Computed values

* double perovskite Bi2FeCrO6: r²SCAN+U and HSE06 high-frequency dielectric constant 6.28, ionic contribution to the dielectric constant 38.1, refr. index 2.50, refractive index anisotropy (Δn) 0.095, sub-gap reflectivity R 0.184, electronic dipole polarizability 18.7 Å³ per formula unit
* RbPrS2 (R-3m): r²SCAN and r²SCAN+rVV10 high-frequency dielectric constant 4.54, ionic contribution to the dielectric constant 7.47, refr. index 2.13, refractive index anisotropy (Δn) 0.257, sub-gap reflectivity R 0.130, electronic dipole polarizability 15.3 Å³ per formula unit
* Li2B4O7 (I4_1cd): DFT-HSE06 high-frequency dielectric constant 2.47, refr. index 1.57, refractive index anisotropy (Δn) 0.055, sub-gap reflectivity R 0.049, electronic dipole polarizability 9.15 Å³ per formula unit [measured: refractive index 1.5968 (at 1100 nm, in the basal plane, 293 K), size of the birefringence 0.055 (at 1014 nm)]
* Sr4Bi2O (P2_1/m): r²SCAN and r²SCAN+rVV10 high-frequency dielectric constant 8.96, ionic contribution to the dielectric constant 9.71, refr. index 2.99, refractive index anisotropy (Δn) 0.161, sub-gap reflectivity R 0.249, electronic dipole polarizability 41.1 Å³ per formula unit